Calculated properties

B3PAsSb (Imm2) by PBEsol on HSE06 bands+SOC => electron mobility averaged over all directions at 300 K 555.4 cm²/Vs, directionally averaged hole mobility at 300 K 4473 cm²/Vs
chalcopyrite ZnGeP$_{2}$ (I$\bar{4}$2d, no. 122), (001) in-plane biaxial strain of +2.4% by PBEsol on HSE06 bands+SOC => electron mobility averaged over all directions at 300 K 304.8 cm²/Vs, electron mobility (strain-plane average, 300 K) 423.8 cm²/Vs, 300 K electron mobility, perpendicular to the plane of strain 66.80 cm²/Vs, directionally averaged hole mobility at 300 K 1011 cm²/Vs, μ$_{h}$ (strain-plane average, 300 K) 762.9 cm²/Vs, component of the hole mobility tensor normal to the strained plane at 300 K 1506 cm²/Vs [measured: unstrained ZnGeP2 (chalcopyrite, I-42d): hole mobility 20 cm²/(V s)]
trigonal GaAl$_{2}$N$_{3}$ (gallium aluminum nitride) (P$\bar{3}$m1, no. 164), 6 GPa by PBEsol on HSE06 bands+SOC => electron mobility averaged over all directions at 300 K 551.0 cm²/Vs, basal-plane component of the electron mobility tensor at 300 K 534.1 cm²/Vs, c-axis electron mobility μ$_{n}$ (300 K) 584.9 cm²/Vs, directionally averaged hole mobility at 300 K 34.49 cm²/Vs, 300 K ab-plane hole mobility μ$_{h}$ 35.97 cm²/Vs, out-of-plane (c-axis) hole mobility at 300 K 31.54 cm²/Vs
tetragonal Hf$_{2}$N$_{2}$O (I4/mmm, no. 139) by PBEsol on HSE06 bands+SOC => electron mobility averaged over all directions at 300 K 182.3 cm²/Vs, basal-plane component of the electron mobility tensor at 300 K 272.3 cm²/Vs, c-axis electron mobility μ$_{n}$ (300 K) 2.460 cm²/Vs, directionally averaged hole mobility at 300 K 75.06 cm²/Vs, 300 K ab-plane hole mobility μ$_{h}$ 112.4 cm²/Vs, out-of-plane (c-axis) hole mobility at 300 K 0.391 cm²/Vs
tetragonal MgZnSe$_{2}$ (magnesium zinc selenide) (P$\bar{4}$m2, no. 115) by PBEsol on HSE06 bands+SOC => electron mobility averaged over all directions at 300 K 441.5 cm²/Vs, basal-plane component of the electron mobility tensor at 300 K 442.7 cm²/Vs, c-axis electron mobility μ$_{n}$ (300 K) 439.0 cm²/Vs, directionally averaged hole mobility at 300 K 30.36 cm²/Vs, 300 K ab-plane hole mobility μ$_{h}$ 30.71 cm²/Vs, out-of-plane (c-axis) hole mobility at 300 K 29.64 cm²/Vs